First-principles data

Formula & Symmetry & Case & Functional & Remark & Magnetic moment [μB per atom] \\
\hline
V$_{3}$ZrS$_{8}$ & R$\bar{3}$m & with the lattice vectors of Hf$_{3}$ZrS$_{8}$ & HSE06+D3(BJ) & - & 0.25 \\
ScZr$_{5}$Ga$_{3}$ & P6$_{3}$/mcm & - & r²SCAN & - & 0.13 \\
L12 Fe3Ga & Pm-3m & +2% uniaxial strain along [110] & LDA & - & 1.69 \\
Rb2KMn2F7 & I4/mmm & - & r2SCAN+U & - & 0.00 \\
ScSb3Te6 & P21/m & - & r2SCAN+rVV10 & - & 0.00 \\
beta-ReCl4 & P2/c & - & r2SCAN+rVV10 & - & 0.00 \\
UB12 & Fm-3m & - & r²SCAN & - & 0.00 \\
RbNdO$_{2}$ & R$\bar{3}$m & - & r²SCAN & 4f moments left out & 0.00 \\
BaFe(AsO4)2 & C2 & - & r2SCAN+U & - & 0.50 \\
SrSc$_{2}$In$_{2}$ & P4/mbm & - & r²SCAN & - & 0.16 \\
ZnP$_{3}$O$_{9}$ & Cc & - & r²SCAN & - & 0.08 \\
K2ScUTe4 & P2/m & - & r2SCAN+rVV10 & - & 0.00 \\
C₅H₁₁CoNO₇S & P2₁, No. 4 & - & r2SCAN+rVV10 & - & 0.12 \\
RbFeF$_{6}$ & R$\bar{3}$m & with the lattice vectors of RbRuF$_{6}$ & r²SCAN & - & 0.38 \\
LaSmO$_{2}$Te & P3m1 & - & HSE06 & 4f moments left out & 0.00 \\
Sr$_{2}$IrRuFe$_{2}$Si$_{4}$ & C222 & - & HSEsol & - & 0.33 \\
(001) PtNi$_{2}$ surface & I4$_{1}$/amd & slab thickness = 22.0 Å & HSE06 & - & 0.80 \\
CaNi$_{2}$AsN & Cmcm & - & r²SCAN & - & 0.00 \\
ScV$_{2}$O$_{4}$ & I4$_{1}$/amd & - & r2SCAN+U & - & 0.00 \\
Rb$_{2}$PuCl$_{6}$ & Cmc2$_{1}$ & - & r2SCAN+U & - & 0.44 \\
FeRhNi$_{4}$ & Amm2 & - & HISS & - & 1.31 \\
NaScSiO$_{4}$ & Pnma & - & r²SCAN & - & 0.00 \\
Ba$_{2}$FeCd & R3m & - & r²SCAN & - & 0.00 \\
La3MnGaS7 & P63 & - & r²SCAN & - & 0.00 \\
Mg2MnN3 & P-1 & -1% uniaxial strain along [001] & SOGGA11 & - & 0.00 \\
CaEuSn$_{4}$ & P2/m & - & HISS & doubtful: it relaxed to a cell whose proportions differ from the given one's by over 8% & 1.17 \\
LaYIn2 & Fm-3m & - & r²SCAN & - & 0.00 \\
Y4NiAl3 & P4/mmm & - & r²SCAN & - & 0.00 \\
Heusler Ru2MnGa & Fm-3m & - & SCAN & in its own antiferromagnetic order & 0.00 \\
BaNiC & I4/mmm & - & r²SCAN & the magnetic order is undecided & 0.03 \\
MoFeSb & F$\bar{4}$3m & - & r²SCAN & - & 0.31 \\
MnFe5Al6 & P4/mmm & +2.25% shear strain between [110] and [001] & rMS-RPBEl & - & 0.43 \\